Simulation summary

When CuZn2AlS4 (I-42m) is calculated with DFT-LDA, the volume of the conventional unit cell (Z = 2) is 290.7 Å³.
We ran LAK on Pt2CuIn (I4/mmm) and found that its volume of the conventional unit cell (8 atoms) is 129.9 Å³ and its volume per atom is 16.23 Å³.
When TaNbO5 (Cm) is calculated with MACE-MPA-0+D3(BJ) (machine-learned potential), the volume of the conventional unit cell is 199.8 Å³ and the number of formula units Z is 2.
When CsCl-type CsI is calculated with DFT (PBE), the volume of the conventional unit cell is 101.8 Å³, the number of atoms in the cell is 2 and the volume per atom is 50.92 Å³.
When Cs2NpI5Br (I4mm) is calculated with r²SCAN+U, the volume of the conventional unit cell is 847.8 Å³ and the number of formula units Z is 2.
When Pb3SnO (Pm-3m) is calculated with DFT-LDA, the volume of the conventional unit cell (Z = 1) is 123.2 Å³.
We ran MACE-MPA-0 (machine-learned potential) on Ca2ZrPbO6 (P4/mmm) and found that its volume of the conventional unit cell is 148.5 Å³ and its number of formula units Z is 1.
When Ga4CO4 (Cmc2_1) is calculated with DFT (PBEsol), the volume of the conventional unit cell (Z = 4) is 490.8 Å³ and the volume per atom is 13.63 Å³.
When BeSi4O9 (Ccc2) is calculated with r2SCAN meta-GGA, the volume of the conventional unit cell (56 atoms) is 698.9 Å³.
When LaNi4In (F-43m) is calculated with r2SCAN meta-GGA, the volume of the conventional unit cell (Z = 4) is 363.8 Å³.
We ran PET-OMat-S (machine-learned potential) on HfZr2N3 (C2/m) and found that its volume of the conventional unit cell (Z = 4) is 287.5 Å³.
When CsPbPS4 (P212121) is calculated with DFT (PBEsol), the volume of the conventional unit cell (Z = 4) is 777.3 Å³ and the volume per atom is 27.76 Å³.